DFT results

Compound & Space group & Case & Functional & Remark & Result \\
\hline
Ca2Pt6Sb & C2/m & - & r2SCAN & - & Im ε_inter at ħω = 3 eV 12; Im ε_inter at ħω = 5 eV 5.9 \\
LiAgCu2O2 & Ibam & - & r2SCAN & - & abs(C_Q) for O 0.567 MHz; position of the highest-frequency peak in the oxygen NQR spectrum 0.164 MHz \\
AlO2H(100) grown on TiO2(110) [P42/mnm] & - & - & r2SCAN+rVV10 with HSE06 band edges & - & valence band offset ΔE_v (positive if lower in the substrate) -0.716 eV; conduction band offset ΔE_c (positive if lower in the substrate) 3.76 eV \\
orthorhombic Ta3NbW2Cu2 & Pmm2 & - & vdW-DF-cx & - & density of states within about 0.2 eV of the Fermi energy 0.865 states/eV per atom \\
P63/mmc VP(10-10) on Fm-3m RbF(100) & - & - & r2SCAN+rVV10 & - & shortest nearest-neighbor distance across the interface 3.54 angstrom; interface dipole 0.36 eV \\
monoclinic Ba3GeAs & P21/m & - & r2SCAN+rVV10 & - & abs(C_Q) for As 6.11 MHz; position of the highest-frequency peak in the arsenic NQR spectrum 3.42 MHz \\
CrAu6Ga & Fmmm & - & r2SCAN & - & mean Bader basin volume V_Bader of Cr 10.9 Å^3; mean Bader basin volume V_Bader of Au 18.8 Å^3; mean Bader basin volume V_Bader of Ga 12.7 Å^3 \\
amorphous Sn78Ga13Zn9 oxide & - & - & r2SCAN+rVV10 & a learned potential made the glass & average Z*(Ga) 3.13 e; average Z*(O) -2.06 e; average Z*(Sn) 4.10 e; average Z*(Zn) 2.30 e \\
orthorhombic Rb2Cd5As4 & Cmcm & - & r2SCAN+rVV10 & - & elastic constant C44 14.0 GPa; elastic constant C55 10.0 GPa; elastic constant C66 17.8 GPa \\
orthorhombic Zr3GeAs & Cmcm & - & vdW-DF2 & - & density of states within about 0.2 eV of the Fermi energy 0.686 states/eV per atom \\
orthorhombic Ag10PtAu & Fmmm & ε_biax = -1.5% in the (100) plane & PBEsol & - & lowest ω_opt(Γ) (< 0 if imaginary) 50.57 1/cm \\
VRhO3 & R-3c & disordered solid solution & r2SCAN+U & - & mixing energy 3.3 meV/atom; regular-solution interaction parameter 0.033 eV per shared site; ρ 6.48 g/cm³; volume expansion relative to Vegard's rule -0.1 % \\
orthorhombic LaPrI6 & Amm2 & - & r2SCAN+rVV10 & - & hole DOS mass m_dh 1.1 mₑ; effective density of states in the valence band at room temperature 2.9e+19 cm⁻³; ΔE(VB1–VB2) 0.30 eV \\
In7As3Sb4 & R3m & Sn substituting for Sb (site 4 of 4), 8.33% Sn & LDA & doubtful & total spin magnetic moment of the cell 0.000 μB; maximum atom-resolved spin moment 0.000 μB \\
cubic antiperovskite Mg3NSb & - & at p = 6 GPa & PBEsol & - & volume per atom 15.3 Å3/atom \\
rhombohedral Mg3Au2Zn7 & R-3m & - & r2SCAN & - & intraband plasma frequency 5.03 eV; root-mean-square Fermi velocity 8.93 ×10⁵ m/s; electrical resistivity times electron MFP 18.5 ×10⁻¹⁶ Ω m²; minimum plasma frequency 4.69 eV; ħω_p (max) 5.64 eV; resistivity scaling figure of merit ρλ for the best axis 14.6 ×10⁻¹⁶ Ω m² \\
monoclinic Sr2Cu5F14 & C2/c & - & r2SCAN+U & - & Cu 3d electron count per atom (filled states) 9.1; VBM-referenced center of mass of the occupied Cu 3d partial DOS -2.89 eV; F 2p electron count per atom (filled states) 5.7; VBM-referenced center of mass of the occupied F 2p partial DOS -3.01 eV \\
orthorhombic TaBr2Cl2 & Immm & - & r2SCAN+rVV10 & - & hole effective mass along a 10 mₑ \\
SrBePaN3 & P21/m & - & r2SCAN & - & energy above the ground-state hull 46 meV/atom; cohesive energy per atom 5.89 eV atom⁻¹; ρ 6.90 g/cm³; formation energy with SOC -1.514 eV atom⁻¹ \\
RhNi2Cu2Al5 & P4mm & - & AM05 & - & density of states within about 0.2 eV of the Fermi energy 0.349 states/eV per atom \\
monoclinic Sc2InGaN4 & Pm & - & WC & - & formation energy from the elements -1.19 eV atom⁻¹ \\
LaAgCdAs2 & P3m1 & - & PBEsol & - & single-crystal elastic constant C13 46.99 GPa; single-crystal elastic constant C33 114.4 GPa; single-crystal elastic constant C44 16.06 GPa; Poisson's ratio (Voigt–Reuss–Hill average) 0.331; longitudinal acoustic velocity (polycrystalline average) 3.927 km/s; isotropic aggregate V_S 1.976 km/s \\
L21 ScNi2Al & - & - & r2SCAN+rVV10 & - & net magnetic moment μ 0.00 Bohr magnetons per atom \\
Ba3V2O8 & R-3m & N on O's site, site 6c at 0 0 0.33 & HSE06 & further charges may be stable & ε(3+/2+) − E_v 1.77 eV; E_c − ε(3+/2+) 3.61 eV; ε(2+/+) − E_v 1.89 eV; E_c − ε(2+/+) 3.49 eV; ε(+/-) − E_v 2.41 eV; E_c − ε(+/-) 2.98 eV \\